Computed values

rVV10 gives Mg4Te3O in P-43m a conventional cell volume (Z = 1) of 215.2 Å³.
r²SCAN predicts that La4CoIr in Cmmm has a cell volume V (Z = 2) of 386.3 Å³.
r²SCAN predicts that KMnBr6 in R-3 has a cell volume (hexagonal axes, Z = 3) of 778.4 Å³.
r²SCAN predicts that PbPoO3 in P21/c has a unit cell volume (20 atoms) of 343.8 Å³.
r²SCAN predicts that MnCr5 in Cmmm has a conventional cell volume (Z = 2) of 133.1 Å³.
HSE predicts that Ti5Fe4Ni in P4/mmm has a conventional cell volume of 127.5 Å³ and a number of atoms in the cell of 10.
r2SCAN+rVV10 gives KBiCo2O6 in P312 a conventional cell volume of 146.6 Å³ and a number of formula units Z of 1.
GGA-PBEsol gives Sn5SiO12 in Cm a volume of the conventional unit cell (36 atoms) of 575.2 Å³.
OFR2 gives In2TeSe in P4mm a unit cell volume of 109.2 Å³ and a number of atoms in the cell of 4.
PET-OMat-S+D3(BJ) (machine-learned potential) predicts that KSrHgSb in P-43m has a volume of the unit cell (Z = 4) of 522.0 Å³.
HISS+SOC gives La2ZrO2 in I4/mmm a cell volume V (Z = 2) of 263.3 Å³.
r²SCAN gives NaTi2O3 in P-3m1 a unit cell volume of 62.16 Å³ and a number of atoms in the cell of 6.